According to DFT (PBEsol), Ti₃Nb in Pmmn has a unit cell volume (Z = 2) of 134.3 Å³. At the HSE06 hybrid DFT level, Ba₃Ca₃AsP₅ in R3 shows a unit cell volume (hexagonal axes, Z = 3) of 1058 Å³. At the DFT (PBEsol) level, NaGaSb in C2/m shows a cell volume V of 332.8 Å³ and a number of formula units Z of 4. According to r2SCAN meta-GGA, holmium aluminate perovskite has a unit cell volume (Z = 4) of 201.4 Å³. According to DFT (PBEsol), Na₂TiN₂ in P-3m1 has a volume of the unit cell (Z = 1) of 73.31 Å³. At the DFT (PBE) level, Mn₂In₃Pb₂ in Pnma shows a unit cell volume (28 atoms) of 669.5 Å³ and a volume per atom of 23.91 Å³. At the DFT (PBEsol) level, PbZn2N2 in P2/m shows a unit-cell volume of 72.17 Å³ and a number of formula units Z of 1. According to r2SCAN meta-GGA, Ti2CdN in R-3m has a cell volume (hexagonal axes) of 342.7 Å³, a number of atoms in the cell of 24 and a volume per atom of 14.28 Å³. At the HSE06 hybrid DFT level, VCo₃S₄ in P-43m shows a unit cell volume of 132.7 Å³ and a number of formula units Z of 1. At the r2SCAN meta-GGA level, NaLiO2 in P63/mmc shows a cell volume of 81.04 Å³ and a number of formula units Z of 2. At the r2SCAN meta-GGA level, AgZnIn₁₀S₁₆ in P-4m2 shows a volume of the unit cell of 643.2 Å³ and a number of formula units Z of 1. According to r2SCAN meta-GGA, SrZnP in Pnma has a cell volume V of 292.9 Å³ and a number of atoms in the cell of 12. According to DFT-LDA, InTe in P63/mmc has a cell volume of 267.5 Å³ and a number of atoms in the cell of 8. According to rVV10, Pb3S2Se in Immm has a unit cell volume of 340.7 Å³, a number of formula units Z of 2 and a volume per atom of 28.40 Å³. At the r2SCAN meta-GGA level, Li2HgSiSSe3 in Cm shows a unit cell volume of 369.5 Å³ and a number of formula units Z of 2. According to r2SCAN meta-GGA, Zr₃In₅Te₂ in I4/mmm has a cell volume (Z = 2) of 473.2 Å³ and a volume per atom of 23.66 Å³. According to r2SCAN meta-GGA, ScW₂C₃ in P6₃/mcm has a volume of the unit cell (Z = 4) of 255.8 Å³ and a volume per atom of 10.66 Å³. At the r2SCAN meta-GGA level, Sc₆CuAl₃ in P2₁/m shows a unit-cell volume of 399.4 Å³ and a number of formula units Z of 2. At the MACE-MPA-0+D3(BJ) (machine-learned potential) level, CdSn₃O₄ in P4mm shows a unit-cell volume (8 atoms) of 142.0 Å³ and a volume per atom of 17.75 Å³. At the r2SCAN meta-GGA level, Ga₄NP₂As in P3m1 shows a unit cell volume (16 atoms) of 297.1 Å³. At the DFT (PBE) level, CdZnS₂ in P6₃mc shows a unit cell volume of 184.7 Å³, a number of atoms in the cell of 8 and a volume per atom of 23.09 Å³. According to MACE-MPA-0 (machine-learned potential), NbW₂Mo₂C₅ in P3m1 has a cell volume (10 atoms) of 105.4 Å³. According to DFT (PBEsol), W₅As₄ in I4/m has a unit cell volume (Z = 2) of 299.2 Å³. At the r2SCAN meta-GGA level, Cu₃AuZn₄ in P4/mmm shows a conventional cell volume (Z = 1) of 106.0 Å³. According to r2SCAN meta-GGA, Nb5Pt3Si8 in Pm has a unit-cell volume of 242.6 Å³ and a number of atoms in the cell of 16. At the PET-OMAD-S (machine-learned potential) level, copper(II) bromide in I-42d shows a conventional cell volume of 305.2 Å³ and a number of formula units Z of 4. At the DFT-LDA level, GaSbSe₃ in Pnma shows a unit cell volume of 518.5 Å³ and a number of atoms in the cell of 20. According to r2SCAN meta-GGA, Li2SnSe3 in Imm2 has a cell volume V (12 atoms) of 307.5 Å³ and a volume per atom of 25.62 Å³. According to r2SCAN meta-GGA, Ba₂AlGa₃Se₈ in Pm has a conventional cell volume of 411.1 Å³ and a number of atoms in the cell of 14. At the HSE06 hybrid DFT level, Fe₃RuP₄ in C2 shows a unit cell volume of 187.8 Å³ and a number of formula units Z of 2. At the r2SCAN meta-GGA level, K₂Bi(CO₃)(PO₄) in P2₁/m shows a volume of the unit cell (24 atoms) of 411.1 Å³ and a volume per atom of 17.13 Å³. According to N12, TiPdZn₂ in Imm2 has a volume of the conventional unit cell of 115.6 Å³ and a number of formula units Z of 2.